First-principles data

formula & space group & case & observed & method & result \\
\hline
Hf4PtAg & P4/mmm & - & - & r2SCAN & hull distance 30 meV atom⁻¹; cohesive energy E$_{c}$ 6.11 eV per atom; electronic density of states at the Fermi level N(E$_{F}$) 0.54 per eV per atom; bare Sommerfeld coefficient 7.62 mJ/(mol K²); volumetric mass density 14.14 g/cm^3; SOC-corrected formation energy -0.441 eV per atom \\
omega-iron (Fe) & - & - & Fe (α, Im-3m): Sommerfeld coefficient = 4.98 mJ/(mol K²) (low-temperature specific heat) & PBEsol+DMFT & γ 25.78 mJ/(mol K²) \\
LuRbS$_{2}$ & No. 166 & - & - & r²SCAN+rVV10 & constant-volume heat capacity at 50 K 33.2 J/(mol K); constant-volume heat capacity at 100 K 64.0 J/(mol K); constant-volume heat capacity at 200 K 87.2 J/(mol K); constant-volume heat capacity at 298 K 93.6 J/(mol K); constant-volume heat capacity at 600 K 98.4 J/(mol K); constant-volume heat capacity at 1000 K 99.2 J/(mol K) \\
Fe$_{13}$Ge$_{3}$ & No. 221 & - & - & r2SCAN & constant-volume heat capacity at 50 K 74 J/(mol K); constant-volume heat capacity at 100 K 211 J/(mol K); constant-volume heat capacity at 200 K 333 J/(mol K); constant-volume heat capacity at 298 K 366 J/(mol K); constant-volume heat capacity at 600 K 390 J/(mol K); constant-volume heat capacity at 1000 K 397 J/(mol K) \\
IrRh$_{4}$La$_{2}$As$_{3}$ & No. 115 & - & - & PBEsol+DMFT & γ 27.71 mJ/(mol K²) \\
CuCo2Al3 & I4/mmm & - & - & PBEsol+DMFT & γ 8.922 mJ/(mol K²) \\
Co2NiSi2 & R3m & - & - & PBEsol+DMFT & γ 7.215 mJ/(mol K²) \\
Ba2RuN3 & Cmce & - & - & r2SCAN & hull distance 72 meV atom⁻¹; cohesive energy E$_{c}$ 4.65 eV per atom; electronic density of states at the Fermi level N(E$_{F}$) 0.45 per eV per atom; bare Sommerfeld coefficient 6.30 mJ/(mol K²); volumetric mass density 6.10 g/cm^3 \\
Sn2GeAsP2 & Fmm2 & - & - & r2SCAN & hull distance 87 meV atom⁻¹; cohesive energy E$_{c}$ 3.31 eV per atom; electronic density of states at the Fermi level N(E$_{F}$) 0.25 per eV per atom; bare Sommerfeld coefficient 3.48 mJ/(mol K²); volumetric mass density 5.68 g/cm^3; SOC-corrected formation energy 0.034 eV per atom \\
Sc$_{5}$Ge$_{4}$ & No. 64 & - & - & r²SCAN, harmonic, at constant volume & r2SCAN harmonic phonon heat capacity at 298 K 210.6 J/(mol K) \\
NiMgGe$_{2}$ & No. 63 & - & - & PBEsol+DMFT & γ 3.284 mJ/(mol K²) \\
ZnNi2O3(O2) & C2/m & - & - & r²SCAN+U & hull distance 217 meV atom⁻¹; electronic density of states at the Fermi level N(E$_{F}$) 0.14 per eV per atom; bare Sommerfeld coefficient 2.64 mJ/(mol K²); volumetric mass density 4.22 g/cm^3 \\
NiLaB$_{3}$O$_{7}$ & No. 67 & - & - & r²SCAN+U & constant-volume heat capacity at 50 K 16 J/(mol K); constant-volume heat capacity at 100 K 52 J/(mol K); constant-volume heat capacity at 200 K 120 J/(mol K); constant-volume heat capacity at 298 K 173 J/(mol K); constant-volume heat capacity at 600 K 251 J/(mol K); constant-volume heat capacity at 1000 K 280 J/(mol K) \\
TaYC$_{2}$ & No. 166 & - & - & r²SCAN+rVV10, harmonic, at constant volume & r2SCAN harmonic phonon heat capacity at 298 K 76.8 J/(mol K) \\
GaCo$_{2}$V & No. 123 & P4/mmm configuration, 33% heteroatomic pairs & - & PBEsol+DMFT & γ 35.584 mJ/(mol K²) \\
ZnAuNi$_{2}$ & No. 139 & -1.5% (001) biaxial strain & - & PBEsol+DMFT & γ 12.708 mJ/(mol K²) \\